{"compound": "Ti4ZnInP2", "space_group": "P-6m2", "method": "rVV10+U", "cell volume V (8 atoms) [Å³]": 145.8}
{"compound": "Nb₂O₅", "space_group": "Cmmm, orthorhombic", "method": "SevenNet-0+D3(BJ) (machine-learned potential)", "cell volume V [Å³]": 199.7, "number of atoms in the cell": 14, "volume per atom [Å³]": 14.27}
{"compound": "NdPd2O4", "space_group": "I41/a", "method": "PBE", "volume of the conventional unit cell (28 atoms) [Å³]": 360.6}
{"compound": "LiGaSi", "space_group": "F4̄3m, cubic", "method": "PET-OMat-S (machine-learned potential)", "unit cell volume [Å³]": 203.0, "number of formula units Z": 4, "volume per atom [Å³]": 16.91}
{"compound": "RuIrNiAl₃", "space_group": "P3m1, trigonal", "method": "r2SCAN", "cell volume V (Z = 1) [Å³]": 76.99}
{"compound": "CaCuF₆", "space_group": "R3̄, rhombohedral", "method": "HSE06", "unit cell volume (hexagonal axes, 24 atoms) [Å³]": 336.6}
{"compound": "B2 PdCu", "space_group": "Pm3̄m, cubic", "method": "r²SCAN+rVV10", "unit cell volume (Z = 1) [Å³]": 26.27}
{"compound": "GeSi₄", "space_group": "R3̄m, rhombohedral", "method": "PET-OMat-S (machine-learned potential)", "unit cell volume (hexagonal axes) [Å³]": 629.5, "number of formula units Z": 6}
{"compound": "tetragonal SrTiO₃", "space_group": "I4/mcm, tetragonal", "method": "r2SCAN", "unit cell volume (Z = 4) [Å³]": 238.4}
{"compound": "ScGaTe₂Se", "space_group": "Cmc2₁, orthorhombic", "method": "r²SCAN+rVV10", "volume of the conventional unit cell [Å³]": 579.8, "number of atoms in the cell": 20}
{"compound": "Ge₇Se₆Te", "space_group": "C2/m, monoclinic", "method": "LDA", "conventional cell volume (28 atoms) [Å³]": 606.0}
{"compound": "V₃Fe₃Co₂", "space_group": "P4̄m2, tetragonal", "method": "PET-OMat-S (machine-learned potential)", "unit cell volume (8 atoms) [Å³]": 94.74}
{"compound": "Ti₄SiAl₃", "space_group": "Cmmm, orthorhombic", "method": "r2SCAN", "unit cell volume [Å³]": 248.3, "number of formula units Z": 2}
{"compound": "Cs₂KMoBr₆", "space_group": "Fm3̄m, cubic", "method": "HSEsol", "unit cell volume [Å³]": 1434, "number of formula units Z": 4}
{"compound": "BaCuSeF", "space_group": "P4/nmm, tetragonal", "method": "WC", "volume of the conventional unit cell [Å³]": 159.0, "number of formula units Z": 2, "volume per atom [Å³]": 19.88}
{"compound": "cubic SrRuO3", "space_group": "Pm-3m", "method": "vdW-DF-C09", "unit-cell volume [Å³]": 60.35, "number of formula units Z": 1, "volume per atom [Å³]": 12.07}